DFT results

Calculations on HfMoVC2 (#160) with r2SCAN meta-GGA yield a bulk modulus B_0 of 236 GPa.
Calculations on NiRhBi (#62) with r2SCAN meta-GGA yield a bulk modulus B_0 of 133 GPa.
With DFT (PBEsol), we obtain for Ba2TiPbO6 (#38) a bulk modulus B_0 of 111 GPa.
With r2SCAN+rVV10, we obtain for Na2Ni5Co2O14 (#147) a bulk modulus B_0 of 88 GPa.
Calculations on Sb4C3 (#166) with PET-OMAD-S (machine-learned potential) yield a bulk modulus B_0 of 56 GPa.
Calculations on rock-salt InN (Fm-3m) with DFT (PBEsol) yield a bulk modulus B_0 of 179 GPa. Measurements on it find a bulk modulus of 170 GPa (rocksalt).
Calculations on Li3Be2B (#166) (spin-restricted) with r2SCAN meta-GGA yield a bulk modulus B_0 of 30 GPa.
With r2SCAN+rVV10, we obtain for Sm3TiSb5 (#193) a bulk modulus B_0 of 73 GPa.
With PET-MAD-S 1.6 (machine-learned potential), we obtain for CuGaAl (#69) a bulk modulus B_0 of 106 GPa.
Calculations on Pt4SiGe3 (#6) with MACE-MPA-0 (machine-learned potential) yield a bulk modulus B_0 of 155 GPa.
With DFT (PBEsol), we obtain for TaVC2 (#187) a bulk modulus B_0 of 259 GPa.
Calculations on KLi3I4 (#221) with PET-OMAD-S (machine-learned potential) yield a bulk modulus B_0 of 18 GPa.
Calculations on YCuAl (#189) with r2SCAN meta-GGA yield a bulk modulus B_0 of 88 GPa.
Calculations on Pd6HgZn (#123) with r2SCAN meta-GGA yield a bulk modulus B_0 of 161 GPa.
Calculations on TiMoN (#156) with PET-OMat-S (machine-learned potential) yield a bulk modulus B_0 of 224 GPa.
Calculations on Ti2MoCN2 (#139) with r2SCAN meta-GGA yield a bulk modulus B_0 of 309 GPa.
With r2SCAN meta-GGA, we obtain for CrCoSi (#62) a bulk modulus B_0 of 169 GPa.
Calculations on Hf2Nb2Si3Ge (#6) with SevenNet-l3i5 (machine-learned potential) yield a bulk modulus B_0 of 154 GPa.
With DFT (PBE), we obtain for SnPbTe2 (#123) a bulk modulus B_0 of 41 GPa.
Calculations on CaZn3O4 (P-43m) with PBE+D3(BJ) yield a bulk modulus B_0 of 106 GPa.
With r2SCAN+rVV10, we obtain for Na2PdSb2 (#63) a bulk modulus B_0 of 26 GPa.
Calculations on PdAgH2 (R-3m) (no spin) with r2SCAN meta-GGA yield a bulk modulus B_0 of 122 GPa.
With r2SCAN meta-GGA, we obtain for LaPtSi3 (#107) a bulk modulus B_0 of 123 GPa.
Calculations on Cu3TeS3Cl (#160) with r2SCAN+rVV10 yield a bulk modulus B_0 of 64 GPa.
With DFT (PBEsol), we obtain for NiCu2Hg (P4/mmm) a bulk modulus B_0 of 157 GPa.
With PET-MAD-S 1.6 (machine-learned potential), we obtain for AgAl6 (#148) a bulk modulus B_0 of 92 GPa.
Calculations on CoPtNi2 (#47) with MACE-MPA-0 (machine-learned potential) yield a bulk modulus B_0 of 208 GPa.
Calculations on Cd2ZnSe3 (#119) with DFT (PBEsol) yield a bulk modulus B_0 of 56 GPa.
With r2SCAN meta-GGA, we obtain for HfZrGeSi (#123) a bulk modulus B_0 of 119 GPa.
With r2SCAN meta-GGA, we obtain for BaMoOsP2 (I-4m2) a bulk modulus B_0 of 93 GPa.
With DFT (PBEsol), we obtain for GeC (#166) (biaxial ε_∥ = -2.4%, (0001) plane) a bulk modulus B_0 of 196 GPa.
With r2SCAN meta-GGA, we obtain for GdPt2In (P63/mmc) a bulk modulus B_0 of 132 GPa.